When CoPtO2 [R-3m] is calculated with DFT-r2SCAN, the resistivity rise at 300 K is 0.36 % per K, the resistivity at 77 K is 0.65 μΩ cm, the resistivity of 8nm wire along best of three axes at 300 K is 8.1 μΩ cm, the current weighted mean free path at 300 K is 58 nm, the Drude lifetime at 300 K is 56 fs and the electronic thermal conductivity by Wiedemann Franz at 300 K is 190 W/(m K).
When ZrNi₂Sb [P6₃/mmc, #194] is calculated with PBEsol + SOC, the resistivity rise at 300 K is 0.36 % per K, the resistivity at 77 K is 8.8 μΩ cm, the resistivity of 8nm wire along best of three axes at 300 K is 56 μΩ cm, the current weighted mean free path at 300 K is 4.2 nm, the Drude lifetime at 300 K is 9.8 fs and the electronic thermal conductivity by Wiedemann Franz at 300 K is 14 W/(m K).